{"formula": "Rh3As2", "sg": "P-4m2", "xc": "PET-MAD-S 1.6 (machine-learned potential)", "cell volume V (5 atoms) [Å³]": 77.35}
{"formula": "HfPtCuIn", "sg": "F-43m", "xc": "r2SCAN+rVV10", "cell volume V (Z = 4) [Å³]": 268.7}
{"formula": "Sr2GeO4", "sg": "Ama2", "xc": "PBEsol+D3(BJ)", "cell volume V [Å³]": 414.8, "number of formula units Z": 4}
{"formula": "In33Bi31O", "sg": "Pm", "xc": "r2SCAN+rVV10", "cell volume V [Å³]": 1964, "number of atoms in the cell": 65}
{"formula": "hexagonal PbBa", "sg": "P63/mmc", "xc": "r2SCAN meta-GGA", "cell volume V [Å³]": 183.2, "number of formula units Z": 2, "volume per atom [Å³]": 45.80}
{"formula": "rhombohedral YScO3", "sg": "R3c", "xc": "r2SCAN meta-GGA", "cell volume V (hexagonal axes) [Å³]": 387.4, "number of formula units Z": 6}
{"formula": "tetragonal Sc2TeSe", "sg": "P4/mmm", "xc": "PET-OMat-S (machine-learned potential)", "cell volume V [Å³]": 93.19, "number of formula units Z": 1, "volume per atom [Å³]": 23.30}
{"formula": "tetragonal BeBa3N2O", "sg": "P4/mmm", "xc": "DFT-LDA", "cell volume V (Z = 1) [Å³]": 138.1}
{"formula": "NaScZrO4", "sg": "Pmc21", "xc": "r2SCAN meta-GGA", "cell volume V (28 atoms) [Å³]": 341.0}
{"formula": "monoclinic PbGeBr2Cl2", "sg": "Pm", "xc": "optB86b-vdW", "cell volume V [Å³]": 176.6, "number of formula units Z": 1, "volume per atom [Å³]": 29.43}
{"formula": "trigonal CdMgSe2", "sg": "P-3m1", "xc": "DFT-LDA", "cell volume V [Å³]": 253.6, "number of atoms in the cell": 12}
{"formula": "polar orthorhombic ZrO2", "xc": "DFT (PBEsol)", "cell volume V (12 atoms) [Å³]": 134.8}
{"formula": "monoclinic Ti3SrO7", "sg": "P21/m", "xc": "MACE-MPA-0 (machine-learned potential)", "cell volume V (Z = 2) [Å³]": 278.3}
{"formula": "rhombohedral GaInN2", "sg": "R-3m", "xc": "PET-OMat-S (machine-learned potential)", "cell volume V (hexagonal axes, 12 atoms) [Å³]": 137.0}
{"formula": "cubic ZnMgYCa", "sg": "F-43m", "xc": "r2SCAN meta-GGA", "cell volume V [Å³]": 414.7, "number of formula units Z": 4}
{"formula": "tetragonal Nb2Fe2La3Sr2P2N7", "sg": "I4/mmm", "xc": "r2SCAN meta-GGA", "cell volume V (Z = 2) [Å³]": 594.4, "volume per atom [Å³]": 16.51}